1. CrGe4Ni15 (P4/mmm): r²SCAN electric field gradient V_zz at Cr 1.87 ×10²¹ V/m², η_Q(Cr) 0.00, absolute value of eQV_zz/h at the chromium nucleus 6.78 MHz, highest ν_NQR(Cr) 3.39 MHz
2. C15H14N2O5W (P21): r²SCAN+rVV10 binding energy per atom relative to free atoms (SOC included) 5.13 eV atom⁻¹
3. Ba3MnPu2O9 (P321): r²SCAN+U number of 5f electrons per plutonium atom in filled states 4.7, VBM-referenced center of mass of the occupied Pu 5f partial DOS -2.16 eV, number of 2p electrons per oxygen atom in filled states 4.9, VBM-referenced center of mass of the occupied O 2p partial DOS -3.04 eV
4. I-AuBr (I41/amd): r²SCAN+rVV10 E_above_hull 34 meV/atom, E_coh 2.73 eV atom⁻¹, density 8.34 g/cm³, E_form (SOC) -0.047 eV atom⁻¹; vs experimental value: AuBr (phase not stated): cohesive energy 122.3 kcal/mol (298 K), formation enthalpy -14 kJ/mol (298 K); AuBr (tetragonal): density 8.2 g/cm³ (298 K)